| Compound | Symmetry | System | Functional | Frequency below which phonons contribute 50% of κ$_L$ [cm-1] | Frequency below which phonons contribute 90% of κ$_L$ [cm-1] |
|---|---|---|---|---|---|
| Na$_3$FeO$_3$ | P2$_1$/c | T = 300 K | r2SCAN+U | 61 | 184 |
| Li2ZrF6 | P-31m | at 300 K | DFT (r2SCAN) | 88 | 230 |